Calculated properties

We ran r2SCAN on the TbIr4B4(110) surface (P42/n) (top layer Ir, then B) and found that its work function is 4.54 eV. When the Sr3In4Pb(010) surface (Cmcm) (top layer 2 Sr, then 2 In) is calculated with r2SCAN, the work function is 2.87 eV. When the Pt2PdCu3(110) surface (P4/mmm) (7.7 Å slab) is calculated with LDA, the work function is 5.53 eV. When the TbMn6Sn6(0001) surface (P6/mmm) (top layer Sn, then 3 Mn) is calculated with r2SCAN, the work function is 4.50 eV. When the (011) surface of Y3MgN (Imma) is calculated with r2SCAN, the work function is 3.87 eV. When the (131) surface of V5B6 (Cmmm) is calculated with r2SCAN, the work function is 4.66 eV. When the manganese aluminum germanide(001) surface (Pnma) (top layer Al, then Ge) is calculated with r2SCAN, the work function is 4.08 eV. When a sheet of Hf2SiAsTe2 (P-4m2) (2 layers) is calculated with r2SCAN, the work function is 4.50 eV. We ran r2SCAN on the SrLaZn10(010) surface (Pmmm) (top layer 2 Zn, then LaZn3) and found that its work function is 4.22 eV. We ran optPBE-vdW on the MgCoO3(0001) surface (R-3) (13.5 Å slab) and found that its work function is 7.10 eV. We ran r2SCAN on the Zr3O(2-1-16) surface (R-3) and found that its work function is 3.27 eV. When the L10 NiCu(001) surface (top layer Ni, then Cu) is calculated with r2SCAN, the work function is 4.78 eV. We ran r2SCAN on the ZnMn2S4(100) surface (Fd-3m) (top layer Mn2S2, then 2 S) and found that its work function is 5.60 eV. When the (01-12) surface of rhombohedral Ni3Se2 (R32) (ending in half a plane of Ni over Ni and Se) is calculated with r2SCAN, the work function is 4.91 eV. When the TbRuB2(001) surface (Pnma) (top layer Ru, then Tb) is calculated with r2SCAN, the work function is 3.02 eV. We ran r2SCAN on the (011) surface of TiFeSi (Amm2) (ending in Ti over Si) and found that its work function is 4.00 eV.